Calculated properties

cubic GaMo4Se4Te4 (311) surface (F-43m), TeSe-terminated, with Ga beneath, from the bulk band edges by r2SCAN -> surface EA 4.85 eV
trigonal Co2Ge2ScY (P-3m1) by r2SCAN -> minimum cobalt–germanium bond distance d_min 2.46 Å, minimum scandium–cobalt bond distance d_min 2.64 Å, minimum yttrium–germanium bond distance d_min 3.05 Å
Zr10In3Bi3 (P-62m) by r2SCAN -> ωp 2.29 eV, square root of the mean-square Fermi velocity 3.01 ×10⁵ m/s, bulk resistivity × electron mean free path 30.5 ×10⁻¹⁶ Ω m², ωp,min 1.93 eV, largest principal plasma frequency 2.89 eV, resistivity–mean free path product along the best axis 21.6 ×10⁻¹⁶ Ω m²
rhombohedral MgNi4O8 (R-3m), at 300 K by r²SCAN+U -> frequency at 50% cumulative lattice thermal conductivity 115 cm⁻¹, frequency at 90% cumulative lattice thermal conductivity 243 cm⁻¹
trigonal CaCl6KSc (P-31c) by r²SCAN+rVV10 -> in-plane (ab) hole effective mass 20 m₀, hole effective mass along [001] 3.2 m₀
monoclinic Ge4MoNb (C2/m) by r2SCAN -> elastic constant C11 357 GPa, elastic constant C12 91.9 GPa, elastic constant C13 55.8 GPa, elastic constant C22 267 GPa, elastic constant C23 124 GPa, elastic constant C33 301 GPa
hexagonal GaInSe3 (P6_1) by r²SCAN+rVV10 -> formation energy from the elements -0.69 eV/atom
Nd2CoPtO6 (P21/c) by r²SCAN+U and HSE06 -> frequency of the strongest IR mode 538 cm⁻¹, IIR of the strongest band 1061 km/mol, sum of IR intensities 6861 km/mol, maximum polar LO phonon wavenumber 658 cm⁻¹
rhombohedral H6Na2O6Ti (R-3) by r²SCAN+rVV10 shifted to the HSE06 gap -> direct-transition absorption onset at α = 1 × 10⁴ cm⁻¹ 5.28 eV, calculated offset of the absorption onset above the band gap 0.05 eV, direct-transition absorption onset at α = 10 × 10⁴ cm⁻¹ 5.51 eV, direct absorption coefficient at 589 nm 0.00 per μm, theoretical maximum power conversion efficiency of a 0.5 μm thick solar cell from direct absorption 0.0 %
Ag2GeS2Te (Imm2) by r2SCAN -> calculated direct band gap 0.404 eV
Cs2Cd2SeS2 (C2/m) by HSE06 -> calculated band gap 1.91 eV
triclinic DyFe6O34P8Rb7 (P-1) by r²SCAN+U -> ΔE to next VB (same spin) 0.10 eV, energy spacing ΔE between the α- and β-spin valence-band tops 0.08 eV
tetragonal Cd2Pb2S5Sn (I4mm), -1% biaxial strain in the (110) plane by HSE06 -> unit-cell edge length a 4.084 Å, cell length c 28.50 Å, calculated density 6.417 g/cm^3, avg. NN distance rNN 2.662 Å, distance from tin to the closest atom in its first coordination shell 2.615 Å, distance from Sn to its farthest first-shell neighbor 3.438 Å
Na6SnCl8 (Fm-3m) by r²SCAN+rVV10 -> specific isochoric heat capacity cv at T = 298 K 0.664 J g⁻¹ K⁻¹
ScGaN2 (P3m1), at 6 GPa by PBEsol -> relative volume variation -3.555 %
rhombohedral Cl6CsPb2Tl (R3) by LDA (remark: doubtful: it relaxed to a cell whose proportions differ from the given one's by over 8%) -> lowest zone-center optical phonon frequency (negative if imaginary) 36.64 cm⁻¹